DFT results

CaGe(SO₄)₃ [R3c] / r2SCAN meta-GGA / vibrational frequency with the highest IR intensity: 922 cm^-1 / integrated molar absorption coefficient of the strongest IR band: 2375 km/mol / total intensity of the IR-active modes: 12713 km/mol / frequency of the highest polar LO mode: 1354 cm^-1
Ba₆Ru₂ON₆ [R3̄] / PBEsol+U / vibrational frequency with the highest IR intensity: 687 cm^-1 / integrated molar absorption coefficient of the strongest IR band: 4684 km/mol / total intensity of the IR-active modes: 9831 km/mol / frequency of the highest polar LO mode: 752 cm^-1